We ran r2SCAN with spin–orbit coupling on n-type conduction in RhTiAs (Pnma) (remark: The undoped crystal's own electrons and holes change the coefficient by 10 μV/K or more up to 10²⁰ per cm³ at 300 K, up to 10²¹ at 600 K and up to 10²¹ at 900 K, and the second set's often at heavier doping and lower temperature too. Those values, of which some even have their sign reversed, hang on the overlap, and on giving electrons and holes the same relaxation time. r2SCAN can close a real gap. HSE06 gives these bands no gap) and found that its Seebeck coefficient at room temperature and a carrier concentration of 1e+18 cm⁻³ is 25 uV/K, its Seebeck coefficient at room temperature and a carrier concentration of 1e+19 cm⁻³ is 23 uV/K, its Seebeck coefficient at room temperature and a carrier concentration of 1e+20 cm⁻³ is 6 uV/K and its Seebeck coefficient at room temperature and a carrier concentration of 1e+21 cm⁻³ is -28 uV/K. When p-type carriers in Lu$_4$Sr$_3$O$_9$ (R32) is calculated with r2SCAN with spin–orbit coupling (remark: The holes are so heavy that they may hop rather than move in bands, which the calculation assumes), the Seebeck coefficient at room temperature and a carrier concentration of 1e+18 cm⁻³ is 706 uV/K, the Seebeck coefficient at room temperature and a carrier concentration of 1e+19 cm⁻³ is 509 uV/K, the Seebeck coefficient at room temperature and a carrier concentration of 1e+20 cm⁻³ is 315 uV/K and the Seebeck coefficient at room temperature and a carrier concentration of 1e+21 cm⁻³ is 143 uV/K. We ran r2SCAN with spin–orbit coupling on n-type conduction in CuLaSi (P6$_3$/mmc) (remark: The undoped crystal's own electrons and holes change the coefficient by 10 μV/K or more up to 10²¹ per cm³ at 300 K, up to 10²¹ at 600 K and up to 10²¹ at 900 K, and the second set's often at heavier doping and lower temperature too. Those values hang on the overlap, and on giving electrons and holes the same relaxation time. r2SCAN can close a real gap. HSE06 gives these bands no gap) and found that its Seebeck coefficient at room temperature and a carrier concentration of 1e+20 cm⁻³ is -11 uV/K and its Seebeck coefficient at room temperature and a carrier concentration of 1e+21 cm⁻³ is -12 uV/K. We ran HSE06 with spin–orbit coupling on p-type carriers in Li$_2$CN$_2$ (I4/mmm) and found that its Seebeck coefficient at room temperature and a carrier concentration of 1e+18 cm⁻³ is 615 uV/K, its Seebeck coefficient at room temperature and a carrier concentration of 1e+19 cm⁻³ is 417 uV/K, its Seebeck coefficient at room temperature and a carrier concentration of 1e+20 cm⁻³ is 226 uV/K and its Seebeck coefficient at room temperature and a carrier concentration of 1e+21 cm⁻³ is 76 uV/K. When n-type conduction in BiMg$_2$SrSb (P3m1) is calculated with r2SCAN with spin–orbit coupling (remark: The undoped crystal's own electrons and holes change the coefficient by 10 μV/K or more up to 10¹⁸ per cm³ at 900 K, and the second set's often at heavier doping and lower temperature too. Those values hang on the gap, and on giving electrons and holes the same relaxation time. r2SCAN usually makes a gap too narrow. HSE06 gives these bands a gap of 0.86 eV), the Seebeck coefficient at room temperature and a carrier concentration of 1e+18 cm⁻³ is -517 uV/K, the Seebeck coefficient at room temperature and a carrier concentration of 1e+19 cm⁻³ is -321 uV/K, the Seebeck coefficient at room temperature and a carrier concentration of 1e+20 cm⁻³ is -143 uV/K and the Seebeck coefficient at room temperature and a carrier concentration of 1e+21 cm⁻³ is -36 uV/K. We ran r2SCAN with spin–orbit coupling on p-type carriers in TaInO$_4$ (Cmmm) and found that its Seebeck coefficient at room temperature and a carrier concentration of 1e+18 cm⁻³ is 581 uV/K, its Seebeck coefficient at room temperature and a carrier concentration of 1e+19 cm⁻³ is 384 uV/K, its Seebeck coefficient at room temperature and a carrier concentration of 1e+20 cm⁻³ is 196 uV/K and its Seebeck coefficient at room temperature and a carrier concentration of 1e+21 cm⁻³ is 64 uV/K. We ran r2SCAN with spin–orbit coupling on holes in Ag2PtF6 (R-3) (remark: The holes are so heavy that they may hop rather than move in bands, which the calculation assumes) and found that its Seebeck coefficient at room temperature and a carrier concentration of 1e+18 cm⁻³ is 843 uV/K, its Seebeck coefficient at room temperature and a carrier concentration of 1e+19 cm⁻³ is 645 uV/K, its Seebeck coefficient at room temperature and a carrier concentration of 1e+20 cm⁻³ is 447 uV/K and its Seebeck coefficient at room temperature and a carrier concentration of 1e+21 cm⁻³ is 248 uV/K. When holes in Zn3In2Te6 (R3) is calculated with HSE06 with spin–orbit coupling, the Seebeck coefficient at room temperature and a carrier concentration of 1e+18 cm⁻³ is 464 uV/K, the Seebeck coefficient at room temperature and a carrier concentration of 1e+19 cm⁻³ is 274 uV/K, the Seebeck coefficient at room temperature and a carrier concentration of 1e+20 cm⁻³ is 110 uV/K and the Seebeck coefficient at room temperature and a carrier concentration of 1e+21 cm⁻³ is 28 uV/K. When p-type carriers in chalcopyrite AlCuSe$_2$ (I$\bar{4}$2d) is calculated with HSE06 with spin–orbit coupling, the Seebeck coefficient at room temperature and a carrier concentration of 1e+18 cm⁻³ is 480 uV/K, the Seebeck coefficient at room temperature and a carrier concentration of 1e+19 cm⁻³ is 293 uV/K, the Seebeck coefficient at room temperature and a carrier concentration of 1e+20 cm⁻³ is 153 uV/K and the Seebeck coefficient at room temperature and a carrier concentration of 1e+21 cm⁻³ is 68 uV/K. When p-type carriers in MgNaAs (P4/nmm) is calculated with r2SCAN with spin–orbit coupling, the Seebeck coefficient at room temperature and a carrier concentration of 1e+18 cm⁻³ is 547 uV/K, the Seebeck coefficient at room temperature and a carrier concentration of 1e+19 cm⁻³ is 357 uV/K, the Seebeck coefficient at room temperature and a carrier concentration of 1e+20 cm⁻³ is 201 uV/K and the Seebeck coefficient at room temperature and a carrier concentration of 1e+21 cm⁻³ is 74 uV/K. We ran r2SCAN with spin–orbit coupling on n-type conduction in BeO (P4$_2$/mnm) and found that its Seebeck coefficient at room temperature and a carrier concentration of 1e+18 cm⁻³ is -424 uV/K, its Seebeck coefficient at room temperature and a carrier concentration of 1e+19 cm⁻³ is -232 uV/K and its Seebeck coefficient at room temperature and a carrier concentration of 1e+20 cm⁻³ is -79 uV/K. We ran r2SCAN with spin–orbit coupling on holes in SiSe (Cmc21) (remark: The undoped crystal's own electrons and holes change the coefficient by 10 μV/K or more up to 10¹⁸ per cm³ at 600 K and up to 10¹⁹ at 900 K, and the second set's often at heavier doping and lower temperature too. Those values, of which some even have their sign reversed, hang on the gap, and on giving electrons and holes the same relaxation time. r2SCAN usually makes a gap too narrow. HSE06 gives these bands a gap of 1.01 eV) and found that its Seebeck coefficient at room temperature and a carrier concentration of 1e+18 cm⁻³ is 551 uV/K, its Seebeck coefficient at room temperature and a carrier concentration of 1e+19 cm⁻³ is 353 uV/K, its Seebeck coefficient at room temperature and a carrier concentration of 1e+20 cm⁻³ is 162 uV/K and its Seebeck coefficient at room temperature and a carrier concentration of 1e+21 cm⁻³ is 32 uV/K. We ran HSE06 with spin–orbit coupling on n-type conduction in BeNa$_2$B$_2$O$_5$ (C2/c) and found that its Seebeck coefficient at room temperature and a carrier concentration of 1e+18 cm⁻³ is -419 uV/K, its Seebeck coefficient at room temperature and a carrier concentration of 1e+19 cm⁻³ is -227 uV/K and its Seebeck coefficient at room temperature and a carrier concentration of 1e+20 cm⁻³ is -76 uV/K. When electrons in Cs2PaF7 (C2/c) is calculated with HSE06 with spin–orbit coupling (remark: The electrons are so heavy that they may hop rather than move in bands, which the calculation assumes), the Seebeck coefficient at room temperature and a carrier concentration of 1e+18 cm⁻³ is -825 uV/K, the Seebeck coefficient at room temperature and a carrier concentration of 1e+19 cm⁻³ is -627 uV/K, the Seebeck coefficient at room temperature and a carrier concentration of 1e+20 cm⁻³ is -428 uV/K and the Seebeck coefficient at room temperature and a carrier concentration of 1e+21 cm⁻³ is -228 uV/K. We ran r2SCAN with spin–orbit coupling on p-type carriers in Ga$_2$S$_3$ (Imm2) and found that its Seebeck coefficient at room temperature and a carrier concentration of 1e+18 cm⁻³ is 577 uV/K, its Seebeck coefficient at room temperature and a carrier concentration of 1e+19 cm⁻³ is 380 uV/K, its Seebeck coefficient at room temperature and a carrier concentration of 1e+20 cm⁻³ is 194 uV/K and its Seebeck coefficient at room temperature and a carrier concentration of 1e+21 cm⁻³ is 64 uV/K. When electrons in Y2Hf2O5S2 (I4/mmm) is calculated with HSE06 with spin–orbit coupling, the Seebeck coefficient at room temperature and a carrier concentration of 1e+18 cm⁻³ is -471 uV/K, the Seebeck coefficient at room temperature and a carrier concentration of 1e+19 cm⁻³ is -274 uV/K, the Seebeck coefficient at room temperature and a carrier concentration of 1e+20 cm⁻³ is -87 uV/K and the Seebeck coefficient at room temperature and a carrier concentration of 1e+21 cm⁻³ is -31 uV/K. When p-type carriers in SnNa$_2$TeO$_6$ (P2$_1$/c) is calculated with HSE06 with spin–orbit coupling, the Seebeck coefficient at room temperature and a carrier concentration of 1e+18 cm⁻³ is 762 uV/K, the Seebeck coefficient at room temperature and a carrier concentration of 1e+19 cm⁻³ is 564 uV/K, the Seebeck coefficient at room temperature and a carrier concentration of 1e+20 cm⁻³ is 368 uV/K and the Seebeck coefficient at room temperature and a carrier concentration of 1e+21 cm⁻³ is 184 uV/K. When n-type conduction in Cu$_3$YS$_3$ (P$\bar{3}$1m) is calculated with HSE06 with spin–orbit coupling, the Seebeck coefficient at room temperature and a carrier concentration of 1e+18 cm⁻³ is -603 uV/K, the Seebeck coefficient at room temperature and a carrier concentration of 1e+19 cm⁻³ is -406 uV/K, the Seebeck coefficient at room temperature and a carrier concentration of 1e+20 cm⁻³ is -217 uV/K and the Seebeck coefficient at room temperature and a carrier concentration of 1e+21 cm⁻³ is -78 uV/K. We ran HSE06 with spin–orbit coupling on n-type conduction in Cr$_2$SrK$_2$O$_8$ (R$\bar{3}$m) and found that its Seebeck coefficient at room temperature and a carrier concentration of 1e+18 cm⁻³ is -728 uV/K, its Seebeck coefficient at room temperature and a carrier concentration of 1e+19 cm⁻³ is -530 uV/K, its Seebeck coefficient at room temperature and a carrier concentration of 1e+20 cm⁻³ is -333 uV/K and its Seebeck coefficient at room temperature and a carrier concentration of 1e+21 cm⁻³ is -147 uV/K. We ran r2SCAN with spin–orbit coupling on p-type carriers in BeZn$_3$Te$_4$ (P$\bar{4}$3m) and found that its Seebeck coefficient at room temperature and a carrier concentration of 1e+18 cm⁻³ is 463 uV/K, its Seebeck coefficient at room temperature and a carrier concentration of 1e+19 cm⁻³ is 269 uV/K, its Seebeck coefficient at room temperature and a carrier concentration of 1e+20 cm⁻³ is 104 uV/K and its Seebeck coefficient at room temperature and a carrier concentration of 1e+21 cm⁻³ is 30 uV/K. We ran HSE06 with spin–orbit coupling on n-type conduction in Ti$_4$CaSr$_3$O$_{12}$ (C2) and found that its Seebeck coefficient at room temperature and a carrier concentration of 1e+18 cm⁻³ is -589 uV/K, its Seebeck coefficient at room temperature and a carrier concentration of 1e+19 cm⁻³ is -394 uV/K, its Seebeck coefficient at room temperature and a carrier concentration of 1e+20 cm⁻³ is -216 uV/K and its Seebeck coefficient at room temperature and a carrier concentration of 1e+21 cm⁻³ is -88 uV/K. We ran HSE06 with spin–orbit coupling on p-type carriers in AgNa$_3$O$_2$ (Ibam) and found that its Seebeck coefficient at room temperature and a carrier concentration of 1e+18 cm⁻³ is 505 uV/K, its Seebeck coefficient at room temperature and a carrier concentration of 1e+19 cm⁻³ is 310 uV/K, its Seebeck coefficient at room temperature and a carrier concentration of 1e+20 cm⁻³ is 138 uV/K and its Seebeck coefficient at room temperature and a carrier concentration of 1e+21 cm⁻³ is 52 uV/K. We ran HSE06 with spin–orbit coupling on n-type conduction in TiSrGe$_2$O$_7$ (C2) (remark: The electrons are so heavy that they may hop rather than move in bands, which the calculation assumes) and found that its Seebeck coefficient at room temperature and a carrier concentration of 1e+18 cm⁻³ is -749 uV/K, its Seebeck coefficient at room temperature and a carrier concentration of 1e+19 cm⁻³ is -551 uV/K, its Seebeck coefficient at room temperature and a carrier concentration of 1e+20 cm⁻³ is -354 uV/K and its Seebeck coefficient at room temperature and a carrier concentration of 1e+21 cm⁻³ is -162 uV/K. We ran HSE06 with spin–orbit coupling on p-type carriers in WSc$_2$Ba$_3$O$_9$ (P$\bar{3}$m1) and found that its Seebeck coefficient at room temperature and a carrier concentration of 1e+18 cm⁻³ is 677 uV/K, its Seebeck coefficient at room temperature and a carrier concentration of 1e+19 cm⁻³ is 481 uV/K, its Seebeck coefficient at room temperature and a carrier concentration of 1e+20 cm⁻³ is 299 uV/K and its Seebeck coefficient at room temperature and a carrier concentration of 1e+21 cm⁻³ is 152 uV/K.